With r2SCAN, we obtain for monoclinic CsBi(CO3)2 [#15] a hole mass (at 18° from [10−1]) of 6.8 m_e, a hole mass (at 4° from [101]) of 12 m_e and a hole mass (along b) of 25 m_e.

With r2SCAN+U+rVV10, we obtain for monoclinic CsTiI3 [#15] a hole mass (at 2° from c) of 2.4 m_e, a hole mass (at 2° from the normal to the bc plane) of 7.8 m_e and a hole mass (along b) of 34 m_e.